First-principles data

At the SevenNet-0 (machine-learned potential) level, V2CrIr9 (P4/mmm) shows a Voigt–Reuss–Hill shear modulus of 85.16 GPa, a VRH-averaged elastic modulus E of 233.6 GPa, a C11 of 375.4 GPa, a C12 of 265.7 GPa, a C13 of 268.6 GPa and a C33 of 377.5 GPa.

At the MACE-MPA-0+D3(BJ) (machine-learned potential) level, Sr2LaNbO6 (C2/m) shows a Voigt–Reuss–Hill shear modulus of 43.43 GPa, a VRH-averaged elastic modulus E of 116.8 GPa, a ν_H of 0.345, a v_L (polycrystal) of 5.794 km s⁻¹, a transverse elastic wave velocity in the polycrystal of 2.820 km s⁻¹ and an elastic Debye temperature θ_D of 380.0 K.

As measured, SiC (phase not stated) has a shear modulus of 187 GPa (ceramic), a Young's modulus of 440 GPa (ceramic, highly dense), a longitudinal speed of sound of 13.06 km/s and a transverse speed of sound of 7.3 km/s. As measured, SiC (α, P63mc) has a Poisson's ratio of 0.14 (ceramic, sintered). At the GGA-PBEsol level, SiC (Pnnm) shows a Voigt–Reuss–Hill shear modulus of 157.5 GPa, a VRH-averaged elastic modulus E of 376.4 GPa, a ν_H of 0.195, a v_L (polycrystal) of 11.64 km s⁻¹ and a transverse elastic wave velocity in the polycrystal of 7.166 km s⁻¹.

According to PET-OMAD-S (machine-learned potential), HgPbSn2S3Se (Pm) has a Voigt–Reuss–Hill shear modulus of 14.08 GPa, a VRH-averaged elastic modulus E of 38.76 GPa, a ν_H of 0.376, a v_L (polycrystal) of 3.158 km s⁻¹, a transverse elastic wave velocity in the polycrystal of 1.407 km s⁻¹ and an elastic Debye temperature θ_D of 164.0 K.

According to r²SCAN, Al2SnSe (I-42d) has a Voigt–Reuss–Hill shear modulus of 28.19 GPa, a VRH-averaged elastic modulus E of 71.73 GPa, a C11 of 75.98 GPa, a C12 of 43.06 GPa and a C13 of 38.51 GPa.

At the rev-vdW-DF2 level, SrIn2O4 (R-3m) shows a Voigt–Reuss–Hill shear modulus of 31.37 GPa, a VRH-averaged elastic modulus E of 85.32 GPa, a C11 of 124.9 GPa, a C12 of 77.55 GPa and a C13 of 83.90 GPa.

At the SevenNet-0+D3(BJ) (machine-learned potential) level, ScAl3S4F4 (P3m1) (on the lattice of Al3GaS4F4) shows a Voigt–Reuss–Hill shear modulus of 7.01 GPa, a VRH-averaged elastic modulus E of 19.56 GPa, a C11 of 63.62 GPa, a C12 of 36.73 GPa, a C13 of 15.52 GPa and a C33 of 37.94 GPa.

According to PET-OMAD-S+D3(BJ) (machine-learned potential), CdHgZnS3 (C2) has a Voigt–Reuss–Hill shear modulus of 26.25 GPa, a VRH-averaged elastic modulus E of 68.88 GPa, a ν_H of 0.312, a v_L (polycrystal) of 3.764 km s⁻¹, a transverse elastic wave velocity in the polycrystal of 1.968 km s⁻¹ and an elastic Debye temperature θ_D of 244.1 K.

At the DFT-LDA level, Ba2NbIrO6 (Fm-3m) shows a Voigt–Reuss–Hill shear modulus of 95.45 GPa, a VRH-averaged elastic modulus E of 248.4 GPa, a C11 of 395.4 GPa, a C12 of 114.6 GPa and a C44 of 73.38 GPa.

At the DFT-LDA level, ScIn2AlN4 (Cmmm) shows a Voigt–Reuss–Hill shear modulus of 123.7 GPa, a VRH-averaged elastic modulus E of 311.6 GPa, a ν_H of 0.260, a v_L (polycrystal) of 7.520 km s⁻¹ and a transverse elastic wave velocity in the polycrystal of 4.284 km s⁻¹.

According to MACE-MPA-0 (machine-learned potential), CaAgPO4 (I-4) has a Voigt–Reuss–Hill shear modulus of 11.28 GPa, a VRH-averaged elastic modulus E of 31.65 GPa, a C11 of 77.06 GPa, a C12 of 48.03 GPa, a C13 of 46.99 GPa and a C33 of 57.96 GPa.

At the GGA-PBEsol level, SrSnCl6 (Fm-3m) shows a Voigt–Reuss–Hill shear modulus of 8.42 GPa, a VRH-averaged elastic modulus E of 22.71 GPa, a C11 of 65.50 GPa, a C12 of 4.71 GPa and a C44 of 2.14 GPa.

At the SevenNet-l3i5 (machine-learned potential) level, Ti5Mo4Fe (P4/mmm) shows a Voigt–Reuss–Hill shear modulus of 48.58 GPa, a VRH-averaged elastic modulus E of 135.1 GPa, a C11 of 274.2 GPa, a C12 of 166.9 GPa, a C13 of 170.6 GPa and a C33 of 282.2 GPa.

According to MACE-MPA-0 (machine-learned potential), NbNiAl (F-43m) has a Voigt–Reuss–Hill shear modulus of 62.50 GPa, a VRH-averaged elastic modulus E of 164.0 GPa, a C11 of 228.3 GPa, a C12 of 103.8 GPa, a C44 of 62.66 GPa and a ν_H of 0.312.

At the GGA-PBEsol level, Sr4SnGeO8 (C2/m) shows a Voigt–Reuss–Hill shear modulus of 71.33 GPa, a VRH-averaged elastic modulus E of 180.0 GPa, a ν_H of 0.262, a v_L (polycrystal) of 6.181 km s⁻¹ and a transverse elastic wave velocity in the polycrystal of 3.512 km s⁻¹.

According to MACE-MPA-0 (machine-learned potential), Al4NPSb2 (Pm) has a Voigt–Reuss–Hill shear modulus of 27.02 GPa, a VRH-averaged elastic modulus E of 71.86 GPa, a ν_H of 0.330, a v_L (polycrystal) of 5.273 km s⁻¹, a transverse elastic wave velocity in the polycrystal of 2.656 km s⁻¹ and an elastic Debye temperature θ_D of 319.0 K.